formula, space group, case, method, remark, result
Sr2LaSbO6, #225, -, DFT-r2SCAN, -, V_zz(Sr) 0.00 ×10²¹ V/m²; V_zz(La) 0.00 ×10²¹ V/m²; V_zz(Sb) 0.00 ×10²¹ V/m²; V_zz(O) 4.33 ×10²¹ V/m²; electric field gradient asymmetry η at the oxygen nucleus 0.00; O quadrupolar coupling constant C_Q (absolute value) 2.68 MHz
BeGeSb2, #122, Ag in an interstitial position (Ag_i), a hydrogen-like model (on r2SCAN+rVV10's band mass), a hydrogen-like estimate, defect donor level below the conduction band edge 0.02 eV; depth of the defect's deepest level from the nearer band edge 0.02 eV
Ni3Co, #194, -, DFT-PBEsol, -, ρ 9.386 g/cm3; mean nearest-neighbor separation 2.441 Å; unit-cell parameter a 4.898 Å; lattice parameter c 4.003 Å; Co-site bond length averaged over the 12 nearest neighbours 2.448 Å
Ba2Sr6MnTi7O22, #35, -, r2SCAN+U, -, density-of-states mass of conduction electrons 2.7 m₀; effective DOS N_c (T = 300 K) 1.1e+20 per cm³; E(next same-spin CB) − E(lowest CB) 0.00 eV; m_h* 34 m₀; density-of-states mass m_d* for holes 13 m₀; N_v at 300 K 1.1e+21 per cm³
CaLa9Cr5Ti5O30, #1, -, DFT-HSE06, -, computed E_g^dir 1.75 eV
CmFeAsO, #129, -, DFT-r2SCAN, -, "As 4s orbital occupancy per atom 1.6; arsenic 4s band centre (filled states only, valence band top at zero) -11.63 eV; As 4p orbital occupancy per atom 4.0; arsenic 4p band centre (filled states only, valence band top at zero) -3.52 eV; O 2p orbital occupancy per atom 4.7; oxygen 2p band centre (filled states only, valence band top at zero) -4.64 eV"
Ta4CN, C2/m, -, DFT-r2SCAN, -, shear modulus of elasticity 140 GPa; tensile modulus 359 GPa; ν 0.29; ρ 15.3 g/cm3; bulk modulus of elasticity 281 GPa; universal anisotropy index A^U 0.47
Nb2Se9, #2, "P replacing Se (P_Se), 2i site at (0.08, 0.84, 0.17), under the growth conditions most favorable for the defect", r2SCAN+rVV10 with HSE06 band edges, -, defect formation energy of the +1 charge state for E_F at the valence band edge 0.86 eV; defect formation energy of the 0 charge state for E_F at the valence band edge 1.01 eV; defect formation energy of the -1 charge state for E_F at the valence band edge 1.84 eV
Hf4AlP, #97, -, DFT-r2SCAN, -, volume-normalized absorption cross section of a small nanosphere in water (400–700 nm) 14 μm²/μm³; volume-normalized absorption cross section of a small nanosphere in water (700–1350 nm) 5.2 μm²/μm³
LiZnCl3, #36, -, r2SCAN+rVV10, -, hole effective mass along the b axis 0.97 m₀; hole eff. mass (c direction) 3.9 m₀; m_h* along a 3.9 m₀
glassy Y2O3, -, O self-interstitial (O_i), DFT-HSE06, this method missed its lab check; a learned potential made the glass; only 3 of 6 sites gave a value, SD of vertical charge transition level from E_VBM across defect sites (q: +1 → 0) 0.53 eV
SnGeSi2O8, Cmm2, -, DFT-HSE06, -, computed minimum vertical band gap 4.649 eV; hole effective mass m_h* harmonically averaged over directions 1.364 m₀; polycrystalline shear modulus in the Voigt-Reuss-Hill approximation 160.9 GPa; Young's modulus (Voigt–Reuss–Hill average) 401.3 GPa; ν_H 0.247; longitudinal wave speed c_L in a polycrystal 9.173 km/s